DFT results

- B6 Co4 O13 (space group I4̄3m, #217): r2SCAN+U ΔE_f -2.24 eV atom⁻¹
- ZnO (space group P63mc), electrons: HSE06 + SOC maximum power factor divided by relaxation time at 300 K 2.0 ×10¹⁰ W/(m K² s), maximum power factor divided by relaxation time at 600 K 5.6 ×10¹⁰ W/(m K² s), maximum power factor divided by relaxation time at 900 K 10 ×10¹⁰ W/(m K² s)
- In1 Sb1 Se3 (space group Pnma, #62): r2SCAN+rVV10 C11 45.7 GPa, C12 28.0 GPa, C13 23.0 GPa, C22 75.3 GPa, C23 17.1 GPa, C33 32.4 GPa
- Hf2O(AsO4)2 (space group C2/m): DFT-r2SCAN magnetic moment 0.00 μ_B/atom
- Cu1 Ge1 In1 S4 (space group I4̄, #82), +2% biaxial strain in the (100) plane: DFT-r2SCAN lowest zone-center optical phonon frequency (negative if imaginary) 81.04 cm-1, mean electronic dielectric constant ε_∞ 6.698, direction-averaged n(0) 2.588
- Ca2 Ni1 Rh1 Sn2 (space group Pmc2₁, #26): DFT-r2SCAN density of states at the Fermi energy including spin-orbit interaction 0.49 per eV per atom
- C3 Ga1 Ta4 (space group P6₃/mmc, #194): DFT-r2SCAN Ta 5d partial density of states at the Fermi level per eV per Ta atom 0.45, Ga 4s partial density of states at the Fermi level per eV per Ga atom 0.052, Ga 4p partial density of states at the Fermi level per eV per Ga atom 0.17, C 2p partial density of states at the Fermi level per eV per C atom 0.098
- H2 O5 Sr3 V2 (space group Immm, #71), at 600 K: DFT-r2SCAN lattice thermal conductivity (k_L) 3.9 W/(m·K), lattice thermal conductivity without isotope scattering 3.9 W/(m·K), κ_lat (grain size 100 nm) 3.0 W/(m·K), thermal diffusivity due to phonons 1.3 mm²/s, ρc_v 3.01 MJ/(m³ K), mode-heat-capacity-weighted average anharmonic linewidth as a percentage of frequency 4.6
- Al2 O4 Ra1 (space group P6₃22, #182): DFT-r2SCAN Al 3p orbital occupancy per atom 0.7, occupied Al 3p band center relative to the valence band maximum -2.90 eV, O 2p orbital occupancy per atom 5.3, occupied O 2p band center relative to the valence band maximum -1.83 eV
- vertical ZrNCl/Sb₂Te₃ heterostructure of monolayers: r2SCAN+rVV10 with HSE06 band edges (remark: this method failed a lab check: barrier for holes) valence-band offset (Sb₂Te₃ minus ZrNCl) 2.23 eV
- As2 Bi2 Sr1 (space group R3̄m, #166): r2SCAN+rVV10 Sr 4d partial density of states at the Fermi level per eV per Sr atom 0.11, Bi 6s partial density of states at the Fermi level per eV per Bi atom 0.023, Bi 6p partial density of states at the Fermi level per eV per Bi atom 0.34, As 4s partial density of states at the Fermi level per eV per As atom 0.049, As 4p partial density of states at the Fermi level per eV per As atom 0.24
- As6 Hf4 Pb1 Si1 (space group I4̄2m, #121): PET-OMat-S (machine-learned potential) lowest zone-center optical phonon frequency (negative if imaginary) 54.74 cm-1